1. P4/mmm CoPt(001) on I-42m Cu2CdSnTe4(001): r2SCAN+rVV10 with HSE06 band edges (remark: this method failed a lab check: a barrier's change between two metals on one substrate) electron barrier 0.26 eV, hole barrier 0.25 eV
2. Ho-Ir-In compound HoIrIn (P-62m): r2SCAN resistivity times mean free path along worst axis 30.0 ×10⁻¹⁶ Ω m²
3. Y-Ni-Sn compound Y12Ni6Sn (Im-3), neutral tin antisite on the nickel site, periodic cell with 38 atoms: vdW-DF2 density of states within about 0.4 eV of the Fermi level 0.820 states/eV per atom
4. Y-Ru-Zn compound Y5RuZn4 (P4/mmm): r2SCAN plasma frequency 3.89 eV, rms Fermi velocity 4.18 ×10⁵ m/s, resistivity times mean free path 14.5 ×10⁻¹⁶ Ω m², lowest plasma frequency 3.57 eV, highest plasma frequency 4.03 eV, resistivity times mean free path along best axis 13.6 ×10⁻¹⁶ Ω m²
5. cadmium cobalt chromium sulfide (Cd7CoCr22S40) (Cm): r2SCAN volume 18.9 Å³/atom
6. Nb-Mo-Cu-Al compound Nb3Mo3CuAl (R3), gold atom occupying a copper lattice site, 1 in every 4 substituted: r2SCAN substitution energy -0.64 eV
7. YBO3 (P-1): r2SCAN shifted to the HSE06 gap onset of direct absorption at 1 per μm 7.36 eV, calculated onset above band gap 0.16 eV, onset of direct absorption at 10 per μm 7.78 eV, direct absorption at 589 nm 0.00 per μm, efficiency of an ideal solar cell 0.5 μm thick by direct absorption 0.0 %
8. Sr2CrPd3As4 (P-4m2): r2SCAN (remark: metallic, and in good metals electrons carry most of the heat) bulk over shear modulus 3.10, longitudinal sound speed 4.22 km/s, transverse sound speed 2.01 km/s, mean sound speed 2.26 km/s, Debye temperature 247 K, minimum lattice thermal conductivity 0.62 W/(m K)